r2SCAN+rVV10 predicts that Mo(110) [Im-3m] deposited on LaGaO3(001) [Pnma] has a shortest film–substrate distance of 2.05 Å and an interface dipole of 0.874 eV.
PBE gives tarapacaite (potassium chromate(VI)) (remark: of the electrons alone, at long wavelengths) a refr. index of 1.64 and a linear birefringence of 0.0149. In experiments on K2CrO4 (Pnma), the refractive index is 1.722 (tarapacaite, α, orthorhombic, single crystal, at 589 nm).
r2SCAN and r2SCAN+rVV10 predicts that BaCuSeTe2Y in Cmcm, orthorhombic has an ε_inf of 7.89, an ionic permittivity of 6.62, a refr. index of 2.81, a linear birefringence of 0.131, a reflectance R (hν < Eg) of 0.226 and an optical polarizability of 28.6 Å³ per formula unit.
evGW0+BSE gives sodium octafluorotantalate (Na3TaF8) in C2/c, monoclinic a binding energy Eb of the lowest-energy direct exciton of 3.421 eV, a lowest bright exciton energy of 8.044 eV and a real part of the complex refractive index at 589 nm with excitonic effects of 1.443.
r2SCAN+rVV10 with HSE06 band edges gives the NbRuSb(110) [F-43m]/CuAlTe2(110) [I-42d] interface a barrier height for holes going from NbRuSb to CuAlTe2 of 0.762 eV and a barrier height for electrons going from CuAlTe2 to NbRuSb of -0.356 eV.
r2SCAN predicts that Au8GaSb2 in C2/m, monoclinic has an absolute value of eQV_zz/h at the antimony nucleus of 119 MHz and a highest Sb NQR frequency of 35.8 MHz.
PBEsol gives the Al4NiZn(10-14) surface in R-3m, rhombohedral (spin-paired calculation) a WF of 4.25 eV.
r2SCAN+rVV10 predicts that CaSbSn2 in P4/mmm, tetragonal has an absorption cross section per particle volume (C_abs/V) for a small sphere immersed in water, 400 to 700 nm of 11 μm²/μm³ and an absorption cross section per particle volume (C_abs/V) for a small sphere immersed in water, 700 to 1350 nm of 2.0 μm²/μm³.
HSE06 predicts that germanium(IV) sulfide (GeS2) in P3_121, trigonal has a lowest Γ-point phonon frequency excluding acoustic modes (imaginary reported as negative) of 52.30 cm-1.
r2SCAN+rVV10 with HSE06 band edges predicts that the LiF(100) [Fm-3m]/BAs(110) [F-43m] interface has a barrier height for holes going from LiF to BAs of -4.17 eV and a barrier height for electrons going from BAs to LiF of 5.93 eV.
r2SCAN with HSE06 band edges predicts that F on O's site in Bi2SiO5 in Cmc21 (site 8b at 0.25 0.49 0.22, in the growth that favours it most) has a formation energy for EF in the middle of the band gap of 0.04 eV.
rVV10 gives TaWMo2Se8 in Imm2 an electronic density of states near the Fermi level (within about 0.4 eV) of 0.307 states/eV per atom.
r2SCAN predicts that AsGaOSr in P6_3mc, hexagonal (for T = 600 K) has a phonon frequency below which 50% of the heat is carried of 69 cm-1 and a phonon frequency below which 90% of the heat is carried of 142 cm-1.
r2SCAN with HSE06 band edges gives the point defect V_{O} in α-PbO2-type germanium oxide in Pbcn, orthorhombic (remark: further charges may be stable) a zero-phonon line (ZPL) for hole capture at q = 0 of 2.75 eV, a reorganization energy for hole capture by the q = 0 defect of 1.31 eV, an avg. phonon energy (h⁺ capture at q = 0) of 50 meV, a Huang–Rhys factor (lower bound) for hole capture in the 0 charge state of 26.2, a classical activation barrier to radiationless hole capture at a centre of charge 0 of 0.40 eV and a luminescence peak if a centre of charge 0 captures a hole radiatively of 1.45 eV.
r2SCAN gives Fe4Ga5Si3 in C2, monoclinic a net magnetization of 0.14 μB/atom.
r2SCAN+rVV10 predicts that Se0.48Te0.27Ge0.2Sb0.05 glass (remark: a learned potential made the glass) has a density of 4.726 g/cc, a Young's modulus (Y) of 16.5 GPa, an average coordination number Z of 2.48, a bond length (mean) of 2.508 Å and an E_form of -0.106 eV/atom.
r2SCAN+rVV10 predicts that I2OTa in C2/m, monoclinic has an intralayer electron effective mass of 0.63 m0, an electron DOS mass mde of 1.1 m0, an effective density of states at the conduction band edge at 300 K of 2.9e+19 cm⁻³, a ΔE to next CB of 0.39 eV, an effective hole mass of 1.8 m0 and a hole mass mh along the layers of 1.6 m0.
r2SCAN predicts that GaGe6Y2 in C2/m, monoclinic (spin-paired calculation) has a cell volume per atom of 20.4 Å^3/atom.
r2SCAN+U+rVV10 gives AgBr6MnTl in P312, trigonal a size of the spin moment per manganese atom with spin-orbit interaction included of 4.54 μB.
r2SCAN predicts that AuGeS3Y in Pnma, orthorhombic (for T = 300 K) has a median mean free path of heat-carrying phonons of 2.0 nm, a median group velocity of heat-carrying phonons of 1.4 km/s and a median relaxation time τ of the heat carriers of 1.8 ps.
HSE06 predicts that BiLi7Te2 in I4/mmm, tetragonal has a computed band gap Eg of 1.40 eV.
PBEsol gives GaNTi2 in R-3m, rhombohedral an elastic Debye temperature θD of 594.0 K.
r2SCAN with HSE06 band edges predicts that Li vacancy in Li8PbO6 in R-3 (site 18f at 0.02 0.37 0.88) (remark: further charges may be stable) has an emission linewidth at 300 K for electron capture by the 0 charge state of 0.70 eV.
r2SCAN+rVV10 with HSE06 band edges gives the point defect V_{F} in C20H4F10O6 in P2_1/c, monoclinic (4e (0.1, 0.03, 0.67), under optimal growth conditions for forming this defect) a formation energy in the +1 charge state with the Fermi level at the valence band maximum of -0.03 eV, a formation energy in the 0 charge state with the Fermi level at the valence band maximum of 0.46 eV and a formation energy in the -1 charge state with the Fermi level at the valence band maximum of 3.71 eV.
PBEsol gives La3LuCo4Sn2 in Amm2 (at 4.5 GPa) a net magnetization of 0.10 μB/atom.
r2SCAN+rVV10 gives C10H12N4O4 in P2_1, monoclinic a N 2p electron count per atom (filled states) of 3.6 and a N 2p-band center vs. VBM (occupied states) of -4.92 eV.
r2SCAN predicts that NaLi2AlH6 in R3 has a cell volume per atom of 9.5 Å^3/atom.
r2SCAN+rVV10 gives Bi2IInS4 in C2/m, monoclinic an In–S nearest-neighbor distance of 2.58 Å, a Bi–S nearest-neighbor distance of 2.68 Å and a Bi–I nearest-neighbor distance of 3.39 Å.
r2SCAN+rVV10 predicts that NbRaRbS4 in P2_1/m, monoclinic has a m*h,b of 0.84 m0, a hole effective mass mh* at 19° from [100] of 3.2 m0 and a hole effective mass at 19° from the normal to the ab plane of 19 m0.
r2SCAN gives lanthanum orthovanadate (LaVO4) in I4_1/a, tetragonal a ΔHf of -3.27 eV/atom.
r2SCAN gives BNaPt3 in P6/mmm, hexagonal a DOS at EF with SOC of 0.28 per eV per atom and a cohesive energy per atom with spin-orbit coupling (SOC) of 5.01 eV/atom.
HSE06 predicts that MoPt2SSe4Te in Cm, monoclinic (remark: doubtful: it includes the strain energy of another functional's geometry) has a ΔHf of -0.33 eV/atom.